Computed values

r2SCAN+rVV10 shifted to the HSE06 gap gives B1 K1 Se4 (No. 15) a calculated absorption onset relative to the band gap of 0.08 eV, an energy at which direct absorption first reaches 10 per micrometre of 2.66 eV, an α_dir(589 nm) of 0.00 per μm and a theoretical maximum power conversion efficiency of a 0.5 μm thick solar cell from direct absorption of 16.4 %. r2SCAN shifted to the HSE06 gap gives the scandium titanium sulfide Sc2TiS4 (No. 12) a calculated absorption onset relative to the band gap of 0.41 eV, an energy at which direct absorption first reaches 10 per micrometre of 1.50 eV and a theoretical maximum power conversion efficiency of a 0.5 μm thick solar cell from direct absorption of 20.9 %. r2SCAN+rVV10 shifted to the HSE06 gap gives the magnesium telluride MgTe (No. 129) a calculated absorption onset relative to the band gap of 0.63 eV, an energy at which direct absorption first reaches 10 per micrometre of 3.72 eV, an α_dir(589 nm) of 0.00 per μm and a theoretical maximum power conversion efficiency of a 0.5 μm thick solar cell from direct absorption of 2.7 %. r2SCAN+rVV10 shifted to the HSE06 gap gives Mo3 S4 Se4 W1 (No. 156) a calculated absorption onset relative to the band gap of 0.92 eV, an energy at which direct absorption first reaches 10 per micrometre of 2.09 eV, an α_dir(589 nm) of 11 per μm and a theoretical maximum power conversion efficiency of a 0.5 μm thick solar cell from direct absorption of 11.2 %. r2SCAN+rVV10 shifted to the HSE06 gap predicts that the calcium phosphide Ca5P3 (No. 62) has a calculated absorption onset relative to the band gap of 0.17 eV, an energy at which direct absorption first reaches 10 per micrometre of 1.41 eV, an α_dir(589 nm) of 5.7 per μm and a theoretical maximum power conversion efficiency of a 0.5 μm thick solar cell from direct absorption of 25.1 %. r2SCAN+rVV10 shifted to the HSE06 gap gives C10H12N6O (No. 15) a calculated absorption onset relative to the band gap of 0.54 eV, an energy at which direct absorption first reaches 10 per micrometre of 3.15 eV, an α_dir(589 nm) of 0.00 per μm and a theoretical maximum power conversion efficiency of a 0.5 μm thick solar cell from direct absorption of 2.4 %. r2SCAN shifted to the HSE06 gap with spin–orbit coupling predicts that the potassium lanthanum bismuth sulfide K2LaBiS4 (No. 10) has a calculated absorption onset relative to the band gap of 0.15 eV, an energy at which direct absorption first reaches 10 per micrometre of 2.86 eV, an α_dir(589 nm) of 0.00 per μm and a theoretical maximum power conversion efficiency of a 0.5 μm thick solar cell from direct absorption of 12.4 %. r2SCAN+rVV10 shifted to the HSE06 gap gives Ac2 Cl2 Si1 (No. 164) a calculated absorption onset relative to the band gap of 0.07 eV, an energy at which direct absorption first reaches 10 per micrometre of 1.28 eV, an α_dir(589 nm) of 23 per μm and a theoretical maximum power conversion efficiency of a 0.5 μm thick solar cell from direct absorption of 29.2 %. r2SCAN shifted to the HSE06 gap predicts that Y3AuS6 (P-1) has a calculated absorption onset relative to the band gap of 0.19 eV, an energy at which direct absorption first reaches 10 per micrometre of 2.16 eV, an α_dir(589 nm) of 6.9 per μm and a theoretical maximum power conversion efficiency of a 0.5 μm thick solar cell from direct absorption of 25.0 %. r2SCAN+U shifted to the HSE06 gap gives GdCo2CmO6 (Pmc21) a calculated absorption onset relative to the band gap of 0.28 eV, an energy at which direct absorption first reaches 10 per micrometre of 3.36 eV, an α_dir(589 nm) of 0.00 per μm and a theoretical maximum power conversion efficiency of a 0.5 μm thick solar cell from direct absorption of 6.3 %. r2SCAN+rVV10 shifted to the HSE06 gap predicts that the barium zinc bismuth antimonide Ba2ZnBiSb (No. 36) has a calculated absorption onset relative to the band gap of 0.20 eV, an energy at which direct absorption first reaches 10 per micrometre of 1.74 eV, an α_dir(589 nm) of 22 per μm and a theoretical maximum power conversion efficiency of a 0.5 μm thick solar cell from direct absorption of 15.7 %. r2SCAN+rVV10 shifted to the HSE06 gap predicts that the mercury zinc telluride HgZnTe2 (No. 26) has a calculated absorption onset relative to the band gap of 0.12 eV, an energy at which direct absorption first reaches 10 per micrometre of 2.38 eV, an α_dir(589 nm) of 6.7 per μm and a theoretical maximum power conversion efficiency of a 0.5 μm thick solar cell from direct absorption of 28.1 %. r2SCAN shifted to the HSE06 gap with spin–orbit coupling gives the cesium rubidium neptunium oxide CsRb2Np3O12 (No. 166) a calculated absorption onset relative to the band gap of 0.23 eV, an energy at which direct absorption first reaches 10 per micrometre of 3.19 eV, an α_dir(589 nm) of 0.00 per μm and a theoretical maximum power conversion efficiency of a 0.5 μm thick solar cell from direct absorption of 10.3 %. r2SCAN+U+rVV10 shifted to the HSE06 gap gives the potassium cadmium manganese chloride KCdMnCl6 (No. 15) a calculated absorption onset relative to the band gap of 0.07 eV, an energy at which direct absorption first reaches 10 per micrometre of 3.47 eV, an α_dir(589 nm) of 2.0 per μm and a theoretical maximum power conversion efficiency of a 0.5 μm thick solar cell from direct absorption of 14.8 %. r2SCAN+rVV10 shifted to the HSE06 gap gives AgBIF4 (C2/m) a calculated absorption onset relative to the band gap of 0.51 eV, an energy at which direct absorption first reaches 10 per micrometre of 1.37 eV and a theoretical maximum power conversion efficiency of a 0.5 μm thick solar cell from direct absorption of 17.4 %. r2SCAN+rVV10 shifted to the HSE06 gap gives the barium thulium indium selenide Ba2TmInSe5 (No. 36) (remark: 4f levels left out) a calculated absorption onset relative to the band gap of 0.12 eV, an energy at which direct absorption first reaches 10 per micrometre of 3.48 eV, an α_dir(589 nm) of 0.24 per μm and a theoretical maximum power conversion efficiency of a 0.5 μm thick solar cell from direct absorption of 17.4 %. r2SCAN shifted to the HSE06 gap predicts that Ge2 O4 Sn1 (No. 135) has a calculated absorption onset relative to the band gap of 0.08 eV, an energy at which direct absorption first reaches 10 per micrometre of 4.11 eV, an α_dir(589 nm) of 0.00 per μm and a theoretical maximum power conversion efficiency of a 0.5 μm thick solar cell from direct absorption of 7.9 %. r2SCAN+rVV10 shifted to the HSE06 gap gives Ce1 S4 Sb1 Tl2 (No. 74) a calculated absorption onset relative to the band gap of 0.00 eV, an energy at which direct absorption first reaches 10 per micrometre of 0.90 eV, an α_dir(589 nm) of 5.0 per μm and a theoretical maximum power conversion efficiency of a 0.5 μm thick solar cell from direct absorption of 24.1 %. r2SCAN+rVV10 shifted to the HSE06 gap gives C20H16N2O2 (No. 2) a calculated absorption onset relative to the band gap of 0.21 eV, an energy at which direct absorption first reaches 10 per micrometre of 3.20 eV, an α_dir(589 nm) of 0.00 per μm and a theoretical maximum power conversion efficiency of a 0.5 μm thick solar cell from direct absorption of 2.6 %. r2SCAN shifted to the HSE06 gap predicts that CrAsTe (Pca21) has a calculated absorption onset relative to the band gap of 0.44 eV, an energy at which direct absorption first reaches 10 per micrometre of 1.71 eV, an α_dir(589 nm) of 27 per μm and a theoretical maximum power conversion efficiency of a 0.5 μm thick solar cell from direct absorption of 20.4 %. r2SCAN+rVV10 shifted to the HSE06 gap predicts that the sodium radium antimonide Na4Ra3Sb4 (No. 71) has a calculated absorption onset relative to the band gap of 0.33 eV, an energy at which direct absorption first reaches 10 per micrometre of 2.27 eV, an α_dir(589 nm) of 9.2 per μm and a theoretical maximum power conversion efficiency of a 0.5 μm thick solar cell from direct absorption of 3.7 %. r2SCAN+rVV10 shifted to the HSE06 gap predicts that the thallium gold thorium telluride Tl2Au2ThTe4 (No. 12) has a calculated absorption onset relative to the band gap of 0.37 eV, an energy at which direct absorption first reaches 10 per micrometre of 1.92 eV, an α_dir(589 nm) of 16 per μm and a theoretical maximum power conversion efficiency of a 0.5 μm thick solar cell from direct absorption of 20.8 %. r2SCAN+U shifted to the HSE06 gap predicts that NiVO4 (Cm) has a calculated absorption onset relative to the band gap of 0.00 eV, an energy at which direct absorption first reaches 10 per micrometre of 1.82 eV, an α_dir(589 nm) of 16 per μm and a theoretical maximum power conversion efficiency of a 0.5 μm thick solar cell from direct absorption of 30.5 %. r2SCAN shifted to the HSE06 gap gives CmP5 (No. 11) a calculated absorption onset relative to the band gap of 0.67 eV, an energy at which direct absorption first reaches 10 per micrometre of 2.02 eV, an α_dir(589 nm) of 12 per μm and a theoretical maximum power conversion efficiency of a 0.5 μm thick solar cell from direct absorption of 14.7 %. r2SCAN+U shifted to the HSE06 gap predicts that the gallium tin molybdenum oxide GaSnMoO6 (No. 102) has a calculated absorption onset relative to the band gap of 0.88 eV, an energy at which direct absorption first reaches 10 per micrometre of 3.44 eV, an α_dir(589 nm) of 0.00 per μm and a theoretical maximum power conversion efficiency of a 0.5 μm thick solar cell from direct absorption of 6.0 %. r2SCAN+U shifted to the HSE06 gap predicts that the magnesium tungsten oxide MgW4O12 (No. 1) has a calculated absorption onset relative to the band gap of 0.43 eV, an energy at which direct absorption first reaches 10 per micrometre of 1.21 eV, an α_dir(589 nm) of 17 per μm and a theoretical maximum power conversion efficiency of a 0.5 μm thick solar cell from direct absorption of 13.4 %. r2SCAN+rVV10 shifted to the HSE06 gap predicts that Hg1 Li2 Si1 Te4 (No. 121) has a calculated absorption onset relative to the band gap of 0.09 eV, an energy at which direct absorption first reaches 10 per micrometre of 2.35 eV, an α_dir(589 nm) of 5.0 per μm and a theoretical maximum power conversion efficiency of a 0.5 μm thick solar cell from direct absorption of 27.1 %. r2SCAN+rVV10 shifted to the HSE06 gap gives Cs2Sn2Se2S (C2/m) a calculated absorption onset relative to the band gap of 0.22 eV, an energy at which direct absorption first reaches 10 per micrometre of 1.89 eV, an α_dir(589 nm) of 18 per μm and a theoretical maximum power conversion efficiency of a 0.5 μm thick solar cell from direct absorption of 23.3 %. r2SCAN+rVV10 shifted to the HSE06 gap predicts that Na2Ca3CeSe6 (C2/m) has a calculated absorption onset relative to the band gap of 0.30 eV, an energy at which direct absorption first reaches 10 per micrometre of 2.42 eV, an α_dir(589 nm) of 0.23 per μm and a theoretical maximum power conversion efficiency of a 0.5 μm thick solar cell from direct absorption of 16.2 %. r2SCAN shifted to the HSE06 gap with spin–orbit coupling gives the barium lead tin selenide BaPbSn2Se4 (No. 10) a calculated absorption onset relative to the band gap of 0.01 eV, an energy at which direct absorption first reaches 10 per micrometre of 1.36 eV, an α_dir(589 nm) of 39 per μm and a theoretical maximum power conversion efficiency of a 0.5 μm thick solar cell from direct absorption of 5.2 %. r2SCAN shifted to the HSE06 gap predicts that the silver gold fluoride AgAuF6 (No. 149) has a calculated absorption onset relative to the band gap of 0.06 eV, an energy at which direct absorption first reaches 10 per micrometre of 1.67 eV, an α_dir(589 nm) of 67 per μm and a theoretical maximum power conversion efficiency of a 0.5 μm thick solar cell from direct absorption of 29.7 %. r2SCAN shifted to the HSE06 gap gives the thallium palladium fluoride TlPdF4 (No. 15) a calculated absorption onset relative to the band gap of 0.11 eV, an energy at which direct absorption first reaches 10 per micrometre of 2.10 eV, an α_dir(589 nm) of 11 per μm and a theoretical maximum power conversion efficiency of a 0.5 μm thick solar cell from direct absorption of 22.4 %.